Computed values

According to GGA-PBE, PdCl2 (Pnnm) has a magnetic moment per formula unit of 0.00 μB.
At the r²SCAN level, BaPt2Cd4 (P42/mnm) shows a total magnetic moment of 0.00 μB per formula unit.
According to MN15-L, FeIrNi (I4mm) (remark: another spin order may be lower) has a magnetic moment of 4.41 μB/formula unit.
According to r²SCAN+rVV10, OsIBr3 (Cc) has a net magnetic moment per f.u. of 0.00 Bohr magnetons.
At the GGA-PBEsol level, Pt3Bi2Sb (Cmcm) shows a net moment per formula unit of 0.00 μB.
According to r²SCAN, LuCoGe2O7 (Cmme) has a magnetic moment of 0.00 μB/formula unit.
According to GGA-PBEsol, Co9Cu5 (P3m1) (remark: another spin order may be lower) has a total spin moment of 13.78 μB per formula unit.
According to DFT-LDA, Mn6GaSnC2 (P4/mmm) (remark: other calculations of this phase find no net moment) has a total magnetization of 6.72 μB per formula unit.
According to r²SCAN+rVV10, C12H8Cl2FeO4S8 (P-1) has a total magnetic moment of 0.00 μB/formula unit.
According to r²SCAN+rVV10, InNpI4 (C2/c) has a total magnetic moment per formula unit of 4.00 μB.
According to r²SCAN, SrAgAsS3 (Pmn21) has a total magnetization of 0.00 μB per formula unit.
At the r²SCAN level, La6Rh2O (P21/c) shows a total spin moment of 1.47 μB/formula unit.